lithium cadmium gallium selenide (LiCd<sub>2</sub>GaSe<sub>4</sub>) [I-42m] by vdW-DF-C09 -> unit cell volume (16 atoms) 419.1 Å³
In4Al4As3Sb5 [Pmm2] by PBEsol -> unit cell volume 468.5 Å³, number of formula units Z 1
Nb<sub>4</sub>C<sub>3</sub>N [Pm-3m] by RPBE -> volume of the conventional unit cell 91.88 Å³, number of formula units Z 1
Pt2CoGe [Fmmm] by r2SCAN -> unit-cell volume (32 atoms) 451.2 Å³
Fe2(SeO4)3 [P21/c] by r²SCAN+U -> volume of the unit cell (Z = 4) 920.7 Å³
intermetallic La<sub>3</sub>Y<sub>3</sub>Au<sub>4</sub>Zn<sub>2</sub> [I4/mmm] by r²SCAN+SOC -> cell volume V (24 atoms) 594.3 Å³
Nb2WHfO8 [C2/m] by PET-OMat-S (machine-learned potential) -> conventional cell volume 301.7 Å³, number of formula units Z 2, volume per atom 12.57 Å³
ordered Pt<sub>2</sub>Ge<sub>0.25</sub>Si<sub>0.75</sub> [P2/m] by PBE -> volume of the conventional unit cell (12 atoms) 193.8 Å³
CsSeS [P-1] by r²SCAN+rVV10 -> cell volume 833.3 Å³, number of atoms in the cell 24
ZnNiSi<sub>2</sub>O<sub>6</sub> [C2/c] by r²SCANh -> unit cell volume 426.8 Å³, number of atoms in the cell 40
platinum nickel silicide (PtNi<sub>2</sub>Si) [I-4m2] by MACE-MPA-0 (machine-learned potential) -> unit cell volume 96.71 Å³, number of formula units Z 2, volume per atom 12.09 Å³
ordered In<sub>0.25</sub>Ga<sub>0.75</sub>As<sub>0.5</sub>Sb<sub>0.5</sub> [Pm] by LDA -> volume of the conventional unit cell (8 atoms) 210.3 Å³
In2NP [P3m1] by PBE -> conventional cell volume 83.94 Å³, number of formula units Z 1
chromium boride (CrB) [P6<sub>3</sub>/mmc] by vdW-DF-cx -> unit cell volume 35.90 Å³, number of atoms in the cell 4
Ta<sub>4</sub>Ge<sub>2</sub>B<sub>3</sub> [P6<sub>3</sub>/mcm] by r2SCAN -> unit cell volume 241.6 Å³, number of formula units Z 2, volume per atom 13.42 Å³
Sr<sub>2</sub>Si<sub>5</sub>N<sub>8</sub> [Cc] by r2SCAN -> unit-cell volume (Z = 4) 748.2 Å³